First-principles data

At the GFN1-xTB (tight binding) level, Al<sub>2</sub>Ga<sub>4</sub>As<sub>5</sub>P [Cm] shows an alloy formation enthalpy from the Cmc21 parent compounds Ga<sub>2</sub>AlP<sub>3</sub> and Ga<sub>2</sub>AlAs<sub>3</sub> of -11.12 meV atom⁻¹.